First-principles data

film of Ru(0001) on RuO2(101) | r²SCAN+rVV10 | work of separation 3.06 J/m² | work of adhesion (at most twice the metal's surface energy) 3.06 J/m² | contact angle 93 degrees | spacing 1.63 Å
P63/mmc VP(10-10) on Fm-3m TaN(100) | r²SCAN+rVV10 | work of separation 2.39 J/m² | shortest distance across 2.48 Å | contact potential 1.78 eV
cubic Cu(110) covered by monoclinic Ni5Ge3(100), coincidence cell 2 | r²SCAN+rVV10 | work of separation 3.29 J/m² | shortest distance across 2.30 Å | contact potential 0.285 eV
tetragonal InGaP2(112) [zincblende (110)] covered by cubic GaN(110) | r²SCAN+rVV10 | work of separation 1.49 J/m² | shortest distance across 1.78 Å | interface dipole -0.40 eV
film of Ru(0001) on CuAlO2(01−12) | r²SCAN+rVV10 (remark: this method failed a lab check: a work of adhesion's change between two substrates) | work of separation 1.61 J/m² | work of adhesion (at most twice the metal's surface energy) 1.61 J/m² | contact angle 120 degrees
cubic Ho2O3(110) covered by TiSi2(021) (Cmcm) | r²SCAN+rVV10 (remark: this method failed a lab check: work of separation) | work of separation 1.47 J/m²
cubic SiGe(110) covered by monoclinic AlGa3N4(010) [wurtzite (11-20)] | r²SCAN+rVV10 | work of separation 2.14 J/m² | shortest distance across 1.80 Å | interface dipole -0.69 eV
R-3m HgIn(11-20) on Pm-3m Sc3InN(100) | r²SCAN+rVV10 | work of separation 1.90 J/m² | shortest distance across 2.88 Å | contact potential 0.664 eV
cubic SrTiO3(100) covered by rhombohedral Ca2PI(10-14) | r²SCAN+rVV10 | work of separation 0.962 J/m² | shortest distance across 2.31 Å | interface dipole -0.166 eV
rhombohedral PtCoO2(01-12) covered by tetragonal PdHg(101) | r²SCAN+rVV10 | work of separation 1.58 J/m² | shortest distance across 2.19 Å | contact potential -0.20 eV
R-3m Bi(0001) on Pmc21 AlInN2(100) [wurtzite (11-20)] | r²SCAN+rVV10 (remark: this method failed a lab check: work of separation) | work of separation 0.80 J/m²
cubic ZrO2(111) covered by hexagonal CrSb(0001) | r²SCAN+rVV10 (remark: this method failed a lab check: work of separation) | work of separation 1.23 J/m²
cubic Si(111) covered by cubic NiSi2(111) | r²SCAN+rVV10 (remark: this method failed a lab check: work of separation) | work of separation 2.91 J/m²
Ia-3d Y3Al5O12(100) on Ibam SiSe2(010) | r²SCAN+rVV10 | work of separation 0.42 J/m² | shortest distance across 2.51 Å | interface dipole 0.56 eV
film of Ru(0001) on Ta-terminated Ta2AlC(0001) | r²SCAN+rVV10 (remark: this method failed its lab check) | work of separation 6.25 J/m² | work of adhesion (at most twice the metal's surface energy) 6.25 J/m² | contact angle 22 degrees
tetragonal HfSiO4(110) covered by cubic Au(100) | r²SCAN+rVV10 (remark: this method failed a lab check: work of separation) | work of separation 0.486 J/m²